| Compound | Space group | Case | Functional | Remark | Result |
|---|---|---|---|---|---|
| As2La4SeSi | P2/m, monoclinic | P_Si center, 25% P-doped | HSE | doubtful: the average over energy may be far from the value at the Fermi level itself, and can even change the other way | density of states within about 0.4 eV of the Fermi level 0.159 states/eV per atom |
| Al8Cu4Np | I4/mmm, tetragonal | - | r²SCAN | - | density of states within about 0.4 eV of the Fermi level 0.410 states/eV per atom; spin polarisation near the Fermi level 44.10 %; largest spin moment on one atom 3.753 μB |
| CsCl-type InLa | Pm-3m, cubic | - | r²SCAN | - | density of states within about 0.4 eV of the Fermi level 0.603 states/eV per atom; shear modulus (Hill average) 21.22 GPa; Young's modulus (Hill average) 55.93 GPa; elastic constant C11 62.08 GPa; elastic constant C12 45.87 GPa; elastic constant C44 39.50 GPa |
| AgAl7Pt5Ru2 | Cm, monoclinic | - | GGA-PBEsol | - | density of states within about 0.4 eV of the Fermi level 0.607 states/eV per atom |
| Au6CaZn6 | P6/mmm, hexagonal | H_i (q = 0) center, 39-atom supercell | GGA-PBEsol | - | density of states within about 0.4 eV of the Fermi level 0.303 states/eV per atom |
| Ca2Rh3Zn | R-3m, rhombohedral | Ca_Zn (q = 0) center, 24-atom supercell | GGA-PBEsol | - | density of states within about 0.4 eV of the Fermi level 0.841 states/eV per atom |
| Ca3O7Re2 | I4/mmm, tetragonal | - | GGA-PBEsol | - | density of states within about 0.4 eV of the Fermi level 0.381 states/eV per atom |
| OZr3 | P6_322, hexagonal | Sc_Zr center, 1-in-18 replacement | r²SCAN | - | density of states within about 0.4 eV of the Fermi level 0.639 states/eV per atom |
| Ta2V2CrRh | P2/m | - | GGA-PBEsol | - | density of states within about 0.4 eV of the Fermi level 0.798 states/eV per atom; energy relative to the Amm2 order 43.05 meV/atom |
| AsLa2Te | R-3m, rhombohedral | - | HSE12 | - | density of states within about 0.4 eV of the Fermi level 0.327 states/eV per atom |
| AlTa4TiW2 | P4/mmm, tetragonal | (1,1) superlattice | WC | - | density of states within about 0.4 eV of the Fermi level 0.903 states/eV per atom |
| O5TaW | C2/c, monoclinic | in the unit cell of VWO5 | HSE | - | density of states within about 0.4 eV of the Fermi level 0.274 states/eV per atom |
| Nb10Pb7 | P-31m, trigonal | (0001) in-plane biaxial strain of -0.8% | GGA-PBEsol | - | density of states within about 0.4 eV of the Fermi level 0.666 states/eV per atom; energy relative to the unstrained cell 1.578 meV/atom; mean in-plane stress, positive in tension -1.473 GPa |
| SnTe4Y5 | I4/m, tetragonal | v_Te (q = 0) center, 30-atom supercell | GGA-PBEsol | - | density of states within about 0.4 eV of the Fermi level 0.489 states/eV per atom |